First-principles data

Ag4 I2 O4 Se1 (No. 33) by r2SCAN shifted to the HSE06 gap => a-axis refractive index at 589 nm 2.32, refractive index at 589 nm for light polarized along b 2.30, c-axis refractive index at 589 nm 2.27
Hg1 Li1 O1 (No. 12) by r2SCAN+rVV10 shifted to the HSE06 gap => 589 nm refractive index for polarization 43° off the c-axis 2.53, refractive index at 589 nm for light polarized along b 2.80, refractive index n at 17° from [100] (λ = 589 nm) 3.06
Br3 Li1 Mn1 (No. 11) by r2SCAN+U+rVV10 shifted to the HSE06 gap => 589 nm refractive index for polarization 28° off the c-axis 1.91, refractive index n at 29° from [100] (λ = 589 nm) 1.93, 589 nm refractive index along an indicatrix axis inclined at 5° to b 1.93
TbCuB5O10 (Ibam) by r2SCAN shifted to the HSE06 gap => a-axis refractive index at 589 nm 1.61, refractive index at 589 nm for light polarized along b 1.72, c-axis refractive index at 589 nm 1.71
Br6 K1 Pm1 Sr1 (No. 163) by r2SCAN+rVV10 shifted to the HSE06 gap => ordinary refractive index at 589 nm 1.77, c-axis refractive index at 589 nm 1.75
ordered MoSe0.5S1.5 (No. 156) by r2SCAN+rVV10 shifted to the HSE06 gap => ordinary refractive index at 589 nm 5.13, c-axis refractive index at 589 nm 3.26
Na2FeAlO4 (P2/m) by r2SCAN+U shifted to the HSE06 gap => n(589 nm, E ⊥ ab) 1.78, refractive index at 589 nm for light polarized along b 1.92, a-axis refractive index at 589 nm 1.94
Ag1 Cl8 Li2 Ru1 (No. 10) by r2SCAN shifted to the HSE06 gap => 589 nm refractive index for polarization 44° off the c-axis 0.18, refractive index at 589 nm for light polarized along b 0.98, refractive index n at 40° from [100] (λ = 589 nm) 2.45
Li3 Te6 U2 Y1 (No. 12) by r2SCAN+rVV10 shifted to the HSE06 gap => 589 nm refractive index along an indicatrix axis inclined at 45° to b 2.28, index of refraction at 589 nm along another principal axis inclined at 45° to b 2.66, index of refraction at 589 nm almost perpendicular to the ab-plane 2.83
Ag2 Hg1 Np1 O6 (No. 2) by r2SCAN shifted to the HSE06 gap => refractive index n at 52° from [100] (λ = 589 nm) 2.41, 589 nm refractive index along an indicatrix axis inclined at 29° to b 3.09, 589 nm refractive index for polarization 12° off the c-axis 3.15
K3 Li1 O4 Pt1 (No. 15) by r2SCAN shifted to the HSE06 gap => refractive index at 589 nm for light polarized along b 1.91, 589 nm refractive index for polarization 10° off the c-axis 2.01, refractive index n at 24° from [100] (λ = 589 nm) 2.47
Ca2 In1 S4 (No. 2) by r2SCAN shifted to the HSE06 gap => 589 nm refractive index along an indicatrix axis inclined at 27° to b 2.40, refractive index n at 13° from [100] (λ = 589 nm) 2.43, 589 nm refractive index for polarization 23° off the c-axis 2.44
Al1 F5 Rb2 (No. 123) by r2SCAN shifted to the HSE06 gap => ordinary refractive index at 589 nm 1.37, c-axis refractive index at 589 nm 1.38
F7 Fe1 Sr2 (No. 14) by r2SCAN+U shifted to the HSE06 gap => refractive index n at 17° from [100] (λ = 589 nm) 1.55, refractive index at 589 nm for light polarized along b 1.56, 589 nm refractive index for polarization 18° off the c-axis 1.56
Bi1 Mn1 O6 W1 (No. 9) by r2SCAN+U shifted to the HSE06 gap => 589 nm refractive index for polarization 17° off the c-axis 2.35, refractive index at 589 nm for light polarized along b 2.41, refractive index n at 18° from [100] (λ = 589 nm) 2.48
K7SrLu2B15O30 (R32) by r2SCAN shifted to the HSE06 gap => ordinary refractive index at 589 nm 1.55, c-axis refractive index at 589 nm 1.56
Rb2Y2SnS6 (C2/m) by r2SCAN+rVV10 shifted to the HSE06 gap => n(589 nm, E ⊥ ab) 2.19, a-axis refractive index at 589 nm 2.43, refractive index at 589 nm for light polarized along b 2.43
CaLa2Se4 (I-42d) by r2SCAN+rVV10 shifted to the HSE06 gap => ordinary refractive index at 589 nm 2.96, c-axis refractive index at 589 nm 2.99
K2 P2 S7 Sm1 (No. 5) by r2SCAN+rVV10 shifted to the HSE06 gap => 589 nm refractive index for polarization 25° off the c-axis 2.12, refractive index at 589 nm for light polarized along b 2.23, refractive index n at 13° from [100] (λ = 589 nm) 2.26
C12H8Br2N4Ni (No. 2) by r2SCAN+rVV10 shifted to the HSE06 gap => refractive index n at 4° from [100] (λ = 589 nm) 1.67, n(589 nm, E nearly ⊥ ac) 1.99, index of refraction at 589 nm almost perpendicular to the ab-plane 2.03
Ba2HgTeO6 (C2/m) by r2SCAN shifted to the HSE06 gap => refractive index at 589 nm for light polarized along b 2.16, n(589 nm, E ⊥ ab) 2.18, a-axis refractive index at 589 nm 2.24
Ca1 Cl4 Cs2 (No. 139) by r2SCAN+rVV10 shifted to the HSE06 gap => ordinary refractive index at 589 nm 1.63, c-axis refractive index at 589 nm 1.64
Cs2 Ge2 O7 Zr1 (No. 15) by r2SCAN shifted to the HSE06 gap => n(589 nm, E ⊥ ab) 1.78, a-axis refractive index at 589 nm 1.84, refractive index at 589 nm for light polarized along b 1.85
Al2 B1 Bi1 O6 (No. 15) by r2SCAN shifted to the HSE06 gap with spin–orbit coupling => index of refraction at 589 nm approximately perpendicular to the bc-plane 1.95, refractive index at 589 nm for light polarized along b 2.01, 589 nm refractive index for polarization 4° off the c-axis 2.05
Cs3BiCl6 (C2/c) by r2SCAN+rVV10 shifted to the HSE06 gap => 589 nm refractive index for polarization 7° off the c-axis 1.83, refractive index at 589 nm for light polarized along b 1.83, index of refraction at 589 nm approximately perpendicular to the bc-plane 1.84; vs lab value: refractive index 1.734 (at 589 nm, least principal value)
Ca2 Na1 Np1 O6 (No. 146) by r2SCAN shifted to the HSE06 gap => ordinary refractive index at 589 nm 2.02, c-axis refractive index at 589 nm 1.99
I1 O8 P2 Rb1 (No. 12) by r2SCAN shifted to the HSE06 gap => refractive index n at 31° from [100] (λ = 589 nm) 1.89, refractive index at 589 nm for light polarized along b 1.99, 589 nm refractive index for polarization 25° off the c-axis 2.02
Bi2 Cl7 Li1 (No. 2) by r2SCAN shifted to the HSE06 gap with spin–orbit coupling => refractive index n at 29° from [100] (λ = 589 nm) 2.15, 589 nm refractive index for polarization 41° off the c-axis 2.19, 589 nm refractive index along an indicatrix axis inclined at 14° to b 2.23
PbO (Cmce) by r2SCAN+rVV10 shifted to the HSE06 gap => a-axis refractive index at 589 nm 2.88, refractive index at 589 nm for light polarized along b 2.79, c-axis refractive index at 589 nm 2.63; vs lab value: PbO (litharge, P4/nmm): refractive index 2.535 (at 589 nm, along c); PbO (litharge, tetragonal): refractive index 2.665 (at 671 nm, in the basal plane, lithium light)
AgCm2Cl8 (No. 12) by r2SCAN+rVV10 shifted to the HSE06 gap => refractive index at 589 nm for light polarized along b 2.31, index of refraction at 589 nm approximately perpendicular to the bc-plane 1.93, 589 nm refractive index for polarization 8° off the c-axis 2.60
C8H5Cl2NO (No. 14) by r2SCAN+rVV10 shifted to the HSE06 gap => refractive index at 589 nm normal to the bc plane 1.74, refractive index at 589 nm for light polarized along b 1.87, c-axis refractive index at 589 nm 1.92
Cl6 Na2 Np1 Tl1 (No. 146) by r2SCAN+rVV10 shifted to the HSE06 gap => ordinary refractive index at 589 nm 1.74, c-axis refractive index at 589 nm 1.75